Computed values

With r²SCAN, we obtain for CoNi2Cu in R-3m a magnetic moment of 0.80 μB per atom.

With r²SCAN, we obtain for Hf8CrB18 in R-3m a magnetic moment of 0.09 μB per atom.

With r²SCAN, we obtain for CaCo2In3 in Cmcm a magnetic moment of 0.51 μB per atom.

With r²SCAN, we obtain for Ba2AlIrO6 in Fm-3m a magnetic moment of 0.20 μB per atom.

Calculations on FeRh2Pt8 in C2/m with r²SCAN yield a magnetic moment of 0.68 μB per atom.

Calculations on Li4CrSbPo2O12 in P1 with r²SCAN yield a magnetic moment of 0.00 μB per atom.

With r2SCAN+rVV10, we obtain for Fr4NpO5 in I4 a magnetic moment of 0.00 μB per atom.

With r²SCAN, we obtain for Ni3FeSe4 in P-43m a magnetic moment of 0.01 μB per atom.

Calculations on SiTe2 in I-42d with HSE06+D3 yield a magnetic moment of 0.00 μB per atom.

Calculations on CaMnO3 in R-3 with r2SCAN+U yield a magnetic moment of 0.00 μB per atom.

Calculations on SnVF5 in Immm (spins ferromagnetic) with GGA-PBEsol yield a magnetic moment of 0.29 μB per atom.

Calculations on vanadium dioxide(R) ([110] axis strained by +2%, remaining dimensions unchanged) with HSE yield a magnetic moment of 0.33 μB per atom.

Calculations on Mg2MnWO6 in P2_1/c (FM ordering) with GAM yield a magnetic moment of 0.50 μB per atom.

Calculations on HfSnGeO6 in P42nm with r²SCAN yield a magnetic moment of 0.00 μB per atom.

With rMS-RPBEl, we obtain for MgTi3Fe4 in R-3m (remark: doubtful) a magnetic moment of 0.45 μB per atom.

Calculations on VBr2Cl in Cmcm with r2SCAN+U+rVV10 yield a magnetic moment of 0.00 μB per atom.